Calculated properties

- orthorhombic BeGeN2 [Pmc21, orthorhombic]: r²SCAN formation energy per atom -0.75 eV/atom
- orthorhombic Cu4Sm3Ge4 [Immm, orthorhombic]: phonons alone in r2SCAN, at 300 K electron MFP at 300 K from r²SCAN 13.8 nm
- CuZn3W4O16 [P2]: r2SCAN+U energy above the hull (EAH) 5 meV per atom, density ρ 7.89 g/cm³
- C40 molybdenum disilicide, -3% uniaxial strain along [0001]: SOGGA11 (remark: doubtful: the gap is so narrow that the bands may be crossed or inverted) calculated min. direct gap 0.378 eV